With DFT (LDA), we obtain for As substituting for O (site 1 of 2) in GeHfO4 (P63mc) (1 in 24) a net spin magnetic moment per cell of 1 μB and a max. atomic spin moment m_s of 0.831 μB.
With DFT-PBEsol, we obtain for V substituting for Zr in HfZr2TiO8 (C222) (25% V) a net spin magnetic moment per cell of 1 μB and a max. atomic spin moment m_s of 0.706 μB.
Calculations on lead at the aluminum position in ordered Al₀.₅In₁.₅S₃ (R3) (1/4 substitution) with PBE+D3(BJ) (remark: doubtful: the moment doesn't fit the electron count, so bands are partly filled on this k-mesh) yield a net spin magnetic moment per cell of 0.736 μB and a max. atomic spin moment m_s of 0.102 μB.
Calculations on a neutral missing silicon atom (site 1 of 3) in HfSiC₂ (P3m1) (36 atoms per supercell) with DFT-r2SCAN yield a net spin magnetic moment per cell of 2 μB and a max. atomic spin moment m_s of 0.389 μB.
Calculations on yttrium at the hafnium position (4-fold site) in ordered HfSn₀.₅Si₀.₅O₄ (I4̄m2) (1/4 substitution) with DFT-PBEsol yield a net spin magnetic moment per cell of 0.987 μB and a max. atomic spin moment m_s of 0.072 μB.
With DFT-r2SCAN, we obtain for ytterbium at the titanium position in TiO₂ (P6₂22) (1/9 substitution) a net spin magnetic moment per cell of 2 μB and a max. atomic spin moment m_s of 1.087 μB.
Calculations on Sb substituting for Mg (next to 3 S and 1 Se) in Mg2SSe (R3m) (1 in 14) with DFT (LDA) yield a net spin magnetic moment per cell of 1 μB and a max. atomic spin moment m_s of 0.245 μB.
With LDA+U, we obtain for Bi substituting for Pb in Pb2HfTiO6 (I4mm) (12.5% Bi) a net spin magnetic moment per cell of 0.926 μB and a max. atomic spin moment m_s of 0.390 μB.
Calculations on barium at the cesium position in MnCs₂Te₂ (C2/c) (1/12 substitution) with r2SCAN+rVV10 (remark: doubtful) yield a net spin magnetic moment per cell of 0.000 μB and a max. atomic spin moment m_s of 4.344 μB.
Calculations on a neutral missing arsenic atom (next to 3 Al and 1 Ga) in Al₂GaAs₃ (P3m1) (24 atoms per supercell) with DFT (LDA) (remark: doubtful: the moment doesn't fit the electron count, so bands are partly filled on this k-mesh) yield a net spin magnetic moment per cell of 0.781 μB and a max. atomic spin moment m_s of 0.138 μB.
Calculations on bismuth at the titanium position in TiSiC₂ (P6₃mc) (with 25% bismuth) with DFT-PBE yield a net spin magnetic moment per cell of 1 μB and a max. atomic spin moment m_s of 0.341 μB.
With DFT-r2SCAN, we obtain for nitrogen at the oxygen position (site 1 of 3) in ordered Mg₀.₆Zn₀.₄O (R3̄m) (1/20 substitution) a net spin magnetic moment per cell of 1 μB and a max. atomic spin moment m_s of 0.495 μB.